Simulation summary

FeRuSrO6 (P312), (11-20) slab, 5.0 Å thick film / PBEsol+SOC (remark: doubtful: it includes the strain energy of another functional's geometry) / surface energy: 0.56 J/m2
Al5Zn2Sr (Immm), (010) slab, 7.3 Å thick film / PBEsol / surface energy: 0.94 J/m2